We ran DFT (PBEsol) on BiAlF₆ (R3̄, no. 148) (remark: doubtful) and found that its hole effective mass (harmonic mean over directions) is 6.013 m_0.
When ordered Ba₀.₅Ca₁.₅Ge (Pmc2₁, no. 26) is calculated with r2SCAN+D3(BJ)-ATM+SOC, the hole effective mass (harmonic mean over directions) is 0.382 m_0.
We ran HSE06+D3 on C₄H₄Cl₂ (P1̄, no. 2) (under 3 GPa pressure) (remark: doubtful) and found that its hole effective mass (harmonic mean over directions) is 2.992 m_0.
When T1-phase NaNbO₃ is calculated with DFT (PBEsol) (remark: doubtful), the hole effective mass (harmonic mean over directions) is 1.756 m_0.
When KRb₂F₃ (I4/mmm, no. 139) is calculated with r2SCAN meta-GGA (remark: doubtful), the hole effective mass (harmonic mean over directions) is 5.665 m_0.
We ran DFT (PBEsol) on Pb2STe (R3m) (-0.5% biaxial strain in the (0001) plane) and found that its hole effective mass (harmonic mean over directions) is 0.112 m_0, its strain energy is 0.351 meV/atom and its half-trace of the in-plane stress tensor (compression negative) is -0.364 GPa.
When RbBiSe₂ (R3̄m, no. 166) is calculated with DFT (PBEsol) (remark: doubtful), the hole effective mass (harmonic mean over directions) is 0.731 m_0.
When CuCdAlS3 (Cm) is calculated with BEEF-vdW (remark: doubtful), the hole effective mass (harmonic mean over directions) is 1.158 m_0.
When C₁₀H₂₄Cu₂N₄O₈ (P1̄, no. 2) (under 2 GPa pressure) is calculated with DFT-LDA (remark: not the ground state; doubtful), the hole effective mass (harmonic mean over directions) is 2.965 m_0.
When GaAlBSb₃ (Cm, no. 8) is calculated with SCAN (remark: doubtful: the gap is so narrow that the bands may be inverted), the hole effective mass (harmonic mean over directions) is 0.111 m_0.
When rock-salt CsF (Fm-3m) (-0.8% uniaxial strain along [001]) is calculated with DFT (PBEsol) (remark: doubtful), the hole effective mass (harmonic mean over directions) is 1.755 m_0.
We ran r2SCAN+D3(BJ) on ordered Ge₀.₅Sn₀.₅S₁.₅Se₀.₅ (Pm, no. 6) and found that its hole effective mass (harmonic mean over directions) is 0.580 m_0.